According to DFT-HSE06, antimony at the tellurium position in γ-TeO2 (space group P212121) (remark: further charges may be stable) has a transition level above valence band (+1/-1) of 1.17 eV and a transition level below conduction band (+1/-1) of 3.08 eV.

At the SCAN level, Ba2ZrSnO6 (space group P4/mmm) shows a hole mass (harmonic mean over directions) of 1.325 m_e, a shear modulus (Hill average) of 105.2 GPa, a Young's modulus (Hill average) of 260.7 GPa, an elastic constant C11 of 316.8 GPa and an elastic constant C12 of 90.37 GPa.

According to r2SCAN+rVV10 shifted to the HSE06 gap, CsSrYBr6 (space group P-31c) has an onset of direct absorption at 1 per μm of 5.93 eV, a calculated onset above band gap of 0.01 eV, an onset of direct absorption at 10 per μm of 5.99 eV, a direct absorption at 589 nm of 0.00 per μm and an efficiency of an ideal solar cell 0.5 μm thick by direct absorption of 0.0 %.

According to r2SCAN+rVV10, Rb2Ce2PuS6 (space group C2/m) has an electrons per atom (filled shells, Rb 4p) of 6.0, a band centre from the Fermi level (filled shells, Rb 4p) of -11.14 eV, an electrons per atom (filled shells, Ce 5d) of 1.9, an electrons per atom (filled shells, Ce 4f) of 1.1, a band centre from the Fermi level (filled shells, Ce 4f) of -0.78 eV and an electrons per atom (filled shells, Pu 6d) of 2.0.

At the DFT-r2SCAN level, Cu2Rh3Al5 (space group P4/mmm) shows a density of states within about 0.2 eV of the Fermi level of 0.261 states/eV per atom.

According to r2SCAN+rVV10, Sn2Sb (space group I4/mmm) has a unscreened plasma energy of free electrons of 8.58 eV, a least unscreened plasma energy over polarisations of 7.27 eV, a lowest plasmon of 14.16 eV, a plasmonic quality −ε1/ε2 at 633 nm of 0.75, a sunlight absorbed by an opaque piece of 17 % and a daylight through a 10 nm film of 8 %.

According to r2SCAN+rVV10 with HSE06 band edges, a Th(111) [Fm-3m]/HfSiO4(110) [I41/amd] Schottky contact (remark: this method failed a lab check: a barrier's change between two metals on one substrate) has an electron barrier of 1.91 eV and a hole barrier of 5.38 eV.

According to DFT-HSE06, LiTiRhSi (space group F-43m) has a calculated least direct gap of 2.33 eV.

At the AM05 level, neutral hydrogen at an interstitial site in Cs2ZrO3 (space group Cmcm) (36-atom supercell, referenced to the pure elements) (remark: doubtful: it includes the strain energy of another functional's geometry) shows a defect formation energy of 2.04 eV.

According to DFT-r2SCAN, the a-ZrO2/crystalline W3Hf interface, with 2 interfacial O atoms per nm² (remark: a learned potential made the glass) has a work function of the parted electrode of 4.594 eV and a unrelaxed work of separation of 3.555 J/m².

According to PBEsol+DMFT at 600 K with a fixed double counting, paramagnetic, Ta4Mo2Fe7 (space group R-3m) (double counting: fixed, bands: pbesol, kelvin: 600) has a paramagnet's gap by DMFT of 0.0 eV, a mass enhancement by DMFT of 1.86, an electronic heat capacity coefficient γ by DMFT, per formula unit of 101.4 mJ/(mol K²), a paramagnet's largest lasting local moment along one axis by DMFT of 0.81 μB and a largest instantaneous local moment along one axis by DMFT of 2.00 μB.

At the r2SCAN+rVV10 level, Na2MgH4 (space group I4/mmm) shows an energy of formation of -0.29 eV per atom.